r²SCAN predicts that As2 Dy1 Ni4 (P4_2/mnm) has an interband part of Im ε(ω) at a photon energy of 3 eV of 9.6 and an interband part of Im ε(ω) at a photon energy of 5 eV of 8.8.
r²SCAN predicts that Sc<sub>3</sub>RuPd<sub>2</sub> (P4/mmm) has an interband part of Im ε(ω) at a photon energy of 0.5 eV of 54, an interband part of Im ε(ω) at a photon energy of 0.75 eV of 35, an interband part of Im ε(ω) at a photon energy of 1 eV of 25, an interband part of Im ε(ω) at a photon energy of 1.25 eV of 22, an interband part of Im ε(ω) at a photon energy of 1.5 eV of 14 and an interband part of Im ε(ω) at a photon energy of 2 eV of 11.
r2SCAN+rVV10 predicts that Sr<sub>3</sub>Au<sub>4</sub>Sb<sub>2</sub> (C2/m) has an interband part of Im ε(ω) at a photon energy of 0.5 eV of 19, an interband part of Im ε(ω) at a photon energy of 0.75 eV of 11, an interband part of Im ε(ω) at a photon energy of 1 eV of 8.6, an interband part of Im ε(ω) at a photon energy of 1.25 eV of 7.6, an interband part of Im ε(ω) at a photon energy of 1.5 eV of 7.8 and an interband part of Im ε(ω) at a photon energy of 2 eV of 19.
r²SCAN predicts that La3IrGa3Ge2 (P-62m) has an interband part of Im ε(ω) at a photon energy of 3 eV of 21 and an interband part of Im ε(ω) at a photon energy of 5 eV of 7.9.
r²SCAN gives Pa2MgIr2 (P4/mbm) an interband part of Im ε(ω) at a photon energy of 0.5 eV of 95, an interband part of Im ε(ω) at a photon energy of 0.75 eV of 59, an interband part of Im ε(ω) at a photon energy of 1 eV of 42, an interband part of Im ε(ω) at a photon energy of 1.25 eV of 36, an interband part of Im ε(ω) at a photon energy of 1.5 eV of 29 and an interband part of Im ε(ω) at a photon energy of 2 eV of 24.
r2SCAN+rVV10 gives Au<sub>3</sub>Bi<sub>2</sub>Sb<sub>2</sub> (C2/m) an interband part of Im ε(ω) at a photon energy of 3 eV of 12 and an interband part of Im ε(ω) at a photon energy of 5 eV of 5.2.
r²SCAN gives LaCuZnGe2 (I-4m2) an interband part of Im ε(ω) at a photon energy of 0.5 eV of 24, an interband part of Im ε(ω) at a photon energy of 0.75 eV of 25, an interband part of Im ε(ω) at a photon energy of 1 eV of 31, an interband part of Im ε(ω) at a photon energy of 1.25 eV of 29, an interband part of Im ε(ω) at a photon energy of 1.5 eV of 24 and an interband part of Im ε(ω) at a photon energy of 2 eV of 21.
r²SCAN predicts that Zn2Ga3Sn (Cmcm) has an interband part of Im ε(ω) at a photon energy of 3 eV of 8.3 and an interband part of Im ε(ω) at a photon energy of 5 eV of 1.7.
r2SCAN+rVV10 gives Ba<sub>2</sub>Cu<sub>2</sub>SbAs (P-6m2) an interband part of Im ε(ω) at a photon energy of 3 eV of 7.9 and an interband part of Im ε(ω) at a photon energy of 5 eV of 7.6.
r²SCAN gives Pt<sub>2</sub>RhSi (Fmmm) an interband part of Im ε(ω) at a photon energy of 3 eV of 17 and an interband part of Im ε(ω) at a photon energy of 5 eV of 8.3.
r²SCAN predicts that Pd<sub>4</sub>GaAl<sub>3</sub> (R-3m) has an interband part of Im ε(ω) at a photon energy of 3 eV of 8.2 and an interband part of Im ε(ω) at a photon energy of 5 eV of 5.3.
r²SCAN predicts that Cr<sub>3</sub>Ga (Fm-3m) has an interband part of Im ε(ω) at a photon energy of 3 eV of 19 and an interband part of Im ε(ω) at a photon energy of 5 eV of 10.
r²SCAN gives TaRhGe (Pnma) an interband part of Im ε(ω) at a photon energy of 0.5 eV of 39, an interband part of Im ε(ω) at a photon energy of 0.75 eV of 41, an interband part of Im ε(ω) at a photon energy of 1 eV of 33, an interband part of Im ε(ω) at a photon energy of 1.25 eV of 34, an interband part of Im ε(ω) at a photon energy of 1.5 eV of 37 and an interband part of Im ε(ω) at a photon energy of 2 eV of 24.
r²SCAN predicts that CaHfPt (P4/nmm) has an interband part of Im ε(ω) at a photon energy of 0.5 eV of 32, an interband part of Im ε(ω) at a photon energy of 0.75 eV of 19, an interband part of Im ε(ω) at a photon energy of 1 eV of 13, an interband part of Im ε(ω) at a photon energy of 1.25 eV of 9.7, an interband part of Im ε(ω) at a photon energy of 1.5 eV of 7.0 and an interband part of Im ε(ω) at a photon energy of 2 eV of 18.
r2SCAN+rVV10 predicts that NH<sub>4</sub>InI<sub>3</sub> (Pmm2) has an interband part of Im ε(ω) at a photon energy of 3 eV of 2.7 and an interband part of Im ε(ω) at a photon energy of 5 eV of 3.6.
r²SCAN predicts that Y<sub>2</sub>AuSn<sub>3</sub> (Fmmm) has an interband part of Im ε(ω) at a photon energy of 3 eV of 14 and an interband part of Im ε(ω) at a photon energy of 5 eV of 7.1.
r²SCAN gives half-Heusler NbCoSb an interband part of Im ε(ω) at a photon energy of 0.5 eV of 8.2, an interband part of Im ε(ω) at a photon energy of 0.75 eV of 7.7, an interband part of Im ε(ω) at a photon energy of 1 eV of 6.2, an interband part of Im ε(ω) at a photon energy of 1.25 eV of 6.7, an interband part of Im ε(ω) at a photon energy of 1.5 eV of 6.0 and an interband part of Im ε(ω) at a photon energy of 2 eV of 13.
r²SCAN gives Pd3Au2Zn2 (C2/m) an interband part of Im ε(ω) at a photon energy of 0.5 eV of 46, an interband part of Im ε(ω) at a photon energy of 0.75 eV of 27, an interband part of Im ε(ω) at a photon energy of 1 eV of 17, an interband part of Im ε(ω) at a photon energy of 1.25 eV of 15, an interband part of Im ε(ω) at a photon energy of 1.5 eV of 14 and an interband part of Im ε(ω) at a photon energy of 2 eV of 14.
r²SCAN predicts that Ca<sub>2</sub>YAu<sub>2</sub> (P4/mbm) has an interband part of Im ε(ω) at a photon energy of 0.5 eV of 60, an interband part of Im ε(ω) at a photon energy of 0.75 eV of 46, an interband part of Im ε(ω) at a photon energy of 1 eV of 37, an interband part of Im ε(ω) at a photon energy of 1.25 eV of 31, an interband part of Im ε(ω) at a photon energy of 1.5 eV of 27 and an interband part of Im ε(ω) at a photon energy of 2 eV of 13.
r²SCAN predicts that Y<sub>2</sub>Ni<sub>4</sub>As<sub>3</sub>P (P-4m2) has an interband part of Im ε(ω) at a photon energy of 0.5 eV of 46, an interband part of Im ε(ω) at a photon energy of 0.75 eV of 45, an interband part of Im ε(ω) at a photon energy of 1 eV of 41, an interband part of Im ε(ω) at a photon energy of 1.25 eV of 21, an interband part of Im ε(ω) at a photon energy of 1.5 eV of 18 and an interband part of Im ε(ω) at a photon energy of 2 eV of 17.
r²SCAN gives MgRh<sub>3</sub>Ir<sub>2</sub> (C2/m) an interband part of Im ε(ω) at a photon energy of 0.5 eV of 132, an interband part of Im ε(ω) at a photon energy of 0.75 eV of 106, an interband part of Im ε(ω) at a photon energy of 1 eV of 101, an interband part of Im ε(ω) at a photon energy of 1.25 eV of 69, an interband part of Im ε(ω) at a photon energy of 1.5 eV of 45 and an interband part of Im ε(ω) at a photon energy of 2 eV of 32.
r²SCAN predicts that CaLa<sub>2</sub>Pd<sub>4</sub>Al<sub>3</sub> (P-4m2) has an interband part of Im ε(ω) at a photon energy of 0.5 eV of 87, an interband part of Im ε(ω) at a photon energy of 0.75 eV of 45, an interband part of Im ε(ω) at a photon energy of 1 eV of 32, an interband part of Im ε(ω) at a photon energy of 1.25 eV of 24, an interband part of Im ε(ω) at a photon energy of 1.5 eV of 18 and an interband part of Im ε(ω) at a photon energy of 2 eV of 13.
r²SCAN gives Ca2Pt3Si (P63/mmc) an interband part of Im ε(ω) at a photon energy of 0.5 eV of 63, an interband part of Im ε(ω) at a photon energy of 0.75 eV of 34, an interband part of Im ε(ω) at a photon energy of 1 eV of 27, an interband part of Im ε(ω) at a photon energy of 1.25 eV of 32, an interband part of Im ε(ω) at a photon energy of 1.5 eV of 26 and an interband part of Im ε(ω) at a photon energy of 2 eV of 15.
r²SCAN gives Mn<sub>2</sub>Ni<sub>2</sub>IrPtAl<sub>2</sub> (P-4m2) an interband part of Im ε(ω) at a photon energy of 0.5 eV of 50, an interband part of Im ε(ω) at a photon energy of 0.75 eV of 22, an interband part of Im ε(ω) at a photon energy of 1 eV of 12, an interband part of Im ε(ω) at a photon energy of 1.25 eV of 8.6, an interband part of Im ε(ω) at a photon energy of 1.5 eV of 11 and an interband part of Im ε(ω) at a photon energy of 2 eV of 15.
r²SCAN gives NdCo2As2 (I4/mmm) an interband part of Im ε(ω) at a photon energy of 0.5 eV of 26, an interband part of Im ε(ω) at a photon energy of 0.75 eV of 30, an interband part of Im ε(ω) at a photon energy of 1 eV of 25, an interband part of Im ε(ω) at a photon energy of 1.25 eV of 21, an interband part of Im ε(ω) at a photon energy of 1.5 eV of 19 and an interband part of Im ε(ω) at a photon energy of 2 eV of 15.
r2SCAN+rVV10 predicts that EuZn<sub>2</sub>Sb<sub>2</sub> (P-3m1) has an interband part of Im ε(ω) at a photon energy of 0.5 eV of 10, an interband part of Im ε(ω) at a photon energy of 0.75 eV of 7.9, an interband part of Im ε(ω) at a photon energy of 1 eV of 6.3, an interband part of Im ε(ω) at a photon energy of 1.25 eV of 4.3, an interband part of Im ε(ω) at a photon energy of 1.5 eV of 3.3 and an interband part of Im ε(ω) at a photon energy of 2 eV of 11.
r²SCAN predicts that Sc<sub>4</sub>HfRh<sub>5</sub> (P4/mmm) has an interband part of Im ε(ω) at a photon energy of 3 eV of 6.8 and an interband part of Im ε(ω) at a photon energy of 5 eV of 13.
r²SCAN predicts that LaNiPdSnAs (P4/nmm) has an interband part of Im ε(ω) at a photon energy of 3 eV of 8.8 and an interband part of Im ε(ω) at a photon energy of 5 eV of 7.2.
r²SCAN predicts that Mg4FeRh5 (P4/mmm) has an interband part of Im ε(ω) at a photon energy of 0.5 eV of 55, an interband part of Im ε(ω) at a photon energy of 0.75 eV of 43, an interband part of Im ε(ω) at a photon energy of 1 eV of 24, an interband part of Im ε(ω) at a photon energy of 1.25 eV of 17, an interband part of Im ε(ω) at a photon energy of 1.5 eV of 18 and an interband part of Im ε(ω) at a photon energy of 2 eV of 16.
r²SCAN gives Nb<sub>12</sub>MoIn<sub>3</sub> (Pmmm) an interband part of Im ε(ω) at a photon energy of 0.5 eV of 144, an interband part of Im ε(ω) at a photon energy of 0.75 eV of 80, an interband part of Im ε(ω) at a photon energy of 1 eV of 55, an interband part of Im ε(ω) at a photon energy of 1.25 eV of 45, an interband part of Im ε(ω) at a photon energy of 1.5 eV of 38 and an interband part of Im ε(ω) at a photon energy of 2 eV of 27.
r²SCAN gives Ba<sub>2</sub>IrO<sub>4</sub> (I4/mmm) an interband part of Im ε(ω) at a photon energy of 0.5 eV of 0.11, an interband part of Im ε(ω) at a photon energy of 0.75 eV of 0.01, an interband part of Im ε(ω) at a photon energy of 1 eV of 0.00, an interband part of Im ε(ω) at a photon energy of 1.25 eV of 0.04, an interband part of Im ε(ω) at a photon energy of 1.5 eV of 0.13 and an interband part of Im ε(ω) at a photon energy of 2 eV of 0.46.
r²SCAN gives Pt<sub>3</sub>AgP (C2/m) an interband part of Im ε(ω) at a photon energy of 0.5 eV of 32, an interband part of Im ε(ω) at a photon energy of 0.75 eV of 36, an interband part of Im ε(ω) at a photon energy of 1 eV of 40, an interband part of Im ε(ω) at a photon energy of 1.25 eV of 31, an interband part of Im ε(ω) at a photon energy of 1.5 eV of 22 and an interband part of Im ε(ω) at a photon energy of 2 eV of 16.